DFT results

DFT-HSE06 run on CsKNaH₃ (No. 11) finished: calculated band gap = 3.8 eV
DFT-HSE06 run on C₅H₇BClNO₂ (No. 7) finished: calculated band gap = 4.5 eV
DFT-HSE06 run on Rb₂CuNbTe₄ (No. 70) finished: calculated band gap = 1.2 eV
DFT-HSE06 run on columbite cobalt niobate finished: calculated band gap = 3.6 eV
r2SCAN+U run on double perovskite La₂MgZrO₆ finished: calculated band gap = 4.8 eV
DFT-HSE06 run on Ti4Ru5Si (P4/mmm), (101) surface, 11.9 Å film finished: calculated band gap = 0.0 eV
DFT-r2SCAN run on V₂Mo (No. 69) finished: calculated band gap = 0.0 eV
DFT-r2SCAN run on Pr₂RuZn₄ (No. 129) (remark: 4f levels left out) finished: calculated band gap = 0.0 eV
DFT-r2SCAN run on In₂GaBN₄ (No. 121) finished: calculated band gap = 0.9 eV
PBEsol+SOC run on ytterbium monoselenide (No. 221) (remark: 4f levels left out) finished: calculated band gap = 0.2 eV [measured: YbSe (Fm-3m): optical gap 1.5 eV (optical absorption)]
r2SCAN+rVV10 run on In₂HfI₂Cl₄ (No. 12) finished: calculated band gap = 2.3 eV
DFT-HSE06 run on cerium(IV) germanate (No. 141) finished: calculated band gap = 3.3 eV